First-principles data

compound; space group; theory; abs(d33) [pC/N]
Ca3VO6; Cmc21; r²SCAN, for one domain at 0 K; 0.0
LiCaCuGeS4; Pc; r²SCAN, for one domain at 0 K; 24.0